{"formula": "CsRbMgCdP2", "sg": "Pmm2", "xc": "DFT-r2SCAN", "volume of the unit cell [Å³]": 171.0, "number of formula units Z": 1}
{"formula": "CuFePb", "sg": "P4/nmm, #129", "xc": "DFT-PBEsol", "cell volume (6 atoms) [Å³]": 97.08}
{"formula": "CdZnSeTe", "sg": "R3m, #160", "xc": "DFT (LDA)", "volume of the conventional unit cell (hexagonal axes, 12 atoms) [Å³]": 328.9, "volume per atom [Å³]": 27.41}
{"formula": "BaSrCa2Ni4Si4", "sg": "I4mm", "xc": "DFT-HSE06", "volume of the unit cell [Å³]": 539.7, "number of atoms in the cell": 24}
{"formula": "FePd", "sg": "Pm-3m, #221", "xc": "DFT (LDA)", "remark": "not the ground state", "unit-cell volume (2 atoms) [Å³]": 26.09}
{"formula": "GaAlTe2Se", "sg": "Cmc21", "xc": "r2SCAN+D3(BJ)", "conventional cell volume [Å³]": 537.6, "number of atoms in the cell": 20}
{"formula": "Sn2Sb2O4ICl", "sg": "Amm2, #38", "xc": "DFT-r2SCAN", "cell volume V [Å³]": 405.8, "number of atoms in the cell": 20, "volume per atom [Å³]": 20.29}
{"formula": "HfTaNbWSi2", "sg": "Cm, #8", "xc": "DFT-PBEsol", "conventional cell volume (Z = 2) [Å³]": 191.4}
{"formula": "CsCl-type VMn", "xc": "PET-OMAD-S (machine-learned potential)", "unit cell volume (2 atoms) [Å³]": 22.81}
{"formula": "CaLaZn(PO4)F4", "sg": "I-4, #82", "xc": "DFT-r2SCAN", "volume of the conventional unit cell (24 atoms) [Å³]": 305.8, "volume per atom [Å³]": 12.74}
{"formula": "La2PdCoSi4", "sg": "Amm2, #38", "xc": "DFT-PBEsol", "unit-cell volume (16 atoms) [Å³]": 293.6}
{"formula": "Fe4AlB4", "sg": "Immm", "xc": "DFT-r2SCAN", "cell volume [Å³]": 155.2, "number of atoms in the cell": 18, "volume per atom [Å³]": 8.620}